When a substitutional I impurity at the Te site in MoTe$_6$O$_6$F$_{30}$ in P$\bar{1}$, No. 2 is calculated with the study of a defect in HSE06 (with r²SCAN+rVV10's lattice and size correction), the HSE06 acceptor ionisation energy of the defect, measured from the top of the valence band is 2.85 eV, the HSE06-calculated depth ΔE of the deepest defect level from the closer of E$_c$ and E$_v$ is 1.62 eV and the dopant donor ionisation energy from the conduction-band edge calculated with HSE06 is 1.62 eV.